Q: What does r2SCAN+rVV10 give for InS [No. 194]?
A: The E_f is -0.69 eV atom⁻¹.
Experimentally, InS (Pnnm) has a formation enthalpy of -138.1 kJ/mol, or -0.7157 eV/atom (298.15 K).

Task: estimate the r²SCAN result for Ca2Pd5Sn3 [No. 36].
Answer: E_f -0.68 eV atom⁻¹

Q: What does r²SCAN give for WNi3Cu2 [No. 59]?
A: The E_f is -0.03 eV atom⁻¹.

Q: What does r²SCAN give for TiNb15Co16Ge12Si4 [No. 160]?
A: The E_f is -0.53 eV atom⁻¹.

Task: estimate the PBEsol result for Ga6NSb5 [No. 156].
Answer: E_f 0.05 eV atom⁻¹

Task: estimate the PET-OMAD-S (machine-learned potential) result for NbMo [No. 35].
Answer: E_f -0.04 eV atom⁻¹

Task: estimate the r2SCAN+U+rVV10 result for RbLiMn2I8 [No. 147].
Answer: E_f -0.81 eV atom⁻¹

Q: What does B3LYP give for Rb4NaGeO3(NH)(NH2) [No. 2]?
A: The E_f is -0.99 eV atom⁻¹.

Q: What does r²SCAN give for Y2InGa [No. 123]?
A: The E_f is -0.62 eV atom⁻¹.

Task: estimate the r2SCAN+U+rVV10 result for Tl2AgMoCl6 [No. 166].
Answer: E_f -1.12 eV atom⁻¹

Task: estimate the optB86b-vdW result for Si2S [No. 63].
Answer: E_f -0.24 eV atom⁻¹

Task: estimate the MACE-MPA-0+D3(BJ) (machine-learned potential) result for LiH4WNS4 [No. 82].
Answer: E_f -0.66 eV atom⁻¹

Task: estimate the r2SCAN+rVV10 result for CsSn5Cl11 [No. 12].
Answer: E_f -1.31 eV atom⁻¹

Q: What does LDA give for PtHfMoS6 [No. 156] (remark: doubtful: it includes the strain energy of another functional's geometry)?
A: The E_f is -0.95 eV atom⁻¹.

Q: What does TPSS give for Hf2Ti2BiSb [No. 107] (remark: doubtful: it includes the strain energy of another functional's geometry)?
A: The E_f is -0.35 eV atom⁻¹.

Task: estimate the r²SCAN result for HfTiCu4 [No. 65].
Answer: E_f -0.12 eV atom⁻¹

Q: What does r²SCAN give for Ba2GdSbO6 [No. 148]?
A: The E_f is -2.90 eV atom⁻¹.

Q: What does r²SCAN give for LaCo2 [No. 160]?
A: The E_f is 0.07 eV atom⁻¹.

Q: What does r²SCAN give for MgHgPb2As3P [No. 1]?
A: The E_f is -0.08 eV atom⁻¹.

Q: What does MACE-MPA-0 (machine-learned potential) give for C12H10CuN12 [No. 2] (remark: doubtful: it includes the strain energy of another functional's geometry)?
A: The E_f is -0.01 eV atom⁻¹.

Task: estimate the r²SCAN result for VAsP [No. 12].
Answer: E_f -0.54 eV atom⁻¹

Task: estimate the LDA result for CaAuZn3 [No. 107] (remark: doubtful: it includes the strain energy of another functional's geometry).
Answer: E_f -0.38 eV atom⁻¹

Task: estimate the r²SCAN result for Ni3PdAs4 [No. 164].
Answer: E_f -0.29 eV atom⁻¹

Q: What does r²SCAN give for MgHfRh2 [No. 123]?
A: The E_f is -0.89 eV atom⁻¹.

Task: estimate the r²SCAN result for Y4Co7Sn6 [No. 229].
Answer: E_f -0.28 eV atom⁻¹

Task: estimate the r²SCAN result for Zr4BiAsP2 [No. 187].
Answer: E_f -1.30 eV atom⁻¹

Task: estimate the HSE06 result for KCd2InS4 [No. 121].
Answer: E_f -0.83 eV atom⁻¹

Task: estimate the SCAN+rVV10 result for LuZnPTe [R-3m] (remark: doubtful: it includes the strain energy of another functional's geometry).
Answer: E_f -0.89 eV atom⁻¹

Task: estimate the r²SCAN result for SrCr5Se8 [Cm].
Answer: E_f -1.00 eV atom⁻¹

Task: estimate the r²SCAN result for orthorhombic AgSCN.
Answer: E_f 0.22 eV atom⁻¹
In experiments on AgSCN (C2/c), the formation enthalpy is 21 kcal/mol.

Q: What does HSE06 give for Ba2SrCdS4 [No. 10] (remark: doubtful: it includes the strain energy of another functional's geometry)?
A: The E_f is -1.80 eV atom⁻¹.

Task: estimate the r2SCAN+rVV10 result for FrBaAsSe4 [No. 11].
Answer: E_f -1.16 eV atom⁻¹